DFT results

Compound; Symmetry; Method; Result
monoclinic LaPtAu2; No. 15; r2SCAN meta-GGA; "cell volume V 346.5 Å³; number of atoms in the cell 16"
LiZrPtIn; P4/nmm; DFT (PBEsol); "unit cell volume 144.2 Å³; number of formula units Z 2; volume per atom 18.02 Å³"